DFT results

r²SCAN predicts that Tl3AsS3 (R3m) has a high-frequency dielectric constant ε∞ (r2SCAN) of 8.98.